Computed values

CrPS4 [No. 12] by r2SCAN+rVV10 => isochoric heat capacity (50 K) 21.6 J/(mol K), isochoric heat capacity (100 K) 59.4 J/(mol K), isochoric heat capacity (200 K) 105.6 J/(mol K), isochoric heat capacity (298 K) 125.4 J/(mol K), isochoric heat capacity (600 K) 142.8 J/(mol K), isochoric heat capacity (1000 K) 147.0 J/(mol K)